Calculated properties

crystal; symmetry; case; theory; result
VCl2; Fd-3m; -; GGA-PBEsol; "bandwidth W of the frontier d manifold 1.55 eV; magnitude of the largest tight-binding hopping matrix element of the frontier d bands 0.242 eV; electronic dimensionality from the connectivity of the dominant hopping integrals 3; spread in frontier d-orbital energies ε_d 0.04 eV"
K₂NaMoF₆; Fm-3m; bands: r2scan; r²SCAN; "bandwidth W of the frontier d manifold 0.16 eV; magnitude of the largest tight-binding hopping matrix element of the frontier d bands 0.018 eV; spread in frontier d-orbital energies ε_d 0.00 eV"
Sr₂CoO₂Cl₂; I4/mmm; bands: r2scan; r²SCAN; "bandwidth W of the frontier d manifold 4.91 eV; magnitude of the largest tight-binding hopping matrix element of the frontier d bands 0.382 eV; spread in frontier d-orbital energies ε_d 2.29 eV"